Calculated properties

We ran DFT (PBE) on K2NiAs2 (space group Cmcm) and found that its conventional cell volume is 546.1 Å³ and its number of formula units Z is 4.

When PdCu3Ag5 (space group #44) is calculated with N12, the conventional cell volume (Z = 2) is 271.7 Å³.

We ran DFT (PBE) on PdRuNi2Ge2Si2 (space group #6) and found that its conventional cell volume (16 atoms) is 223.4 Å³.

When Al2B4PN5 (space group #21) is calculated with DFT (PBEsol), the conventional cell volume is 199.5 Å³ and the number of formula units Z is 2.